Formula, Symmetry, Theory, Result
tetragonal CaIrZnGe2, I-4m2, r2SCAN meta-GGA, E_f -0.47 eV atom⁻¹
hexagonal Mg2Ni7Al12, P-6, r2SCAN meta-GGA, PDOS(EF) of nickel 3d orbitals per eV per atom of Ni 0.39; PDOS(EF) of aluminum 3p orbitals per eV per atom of Al 0.21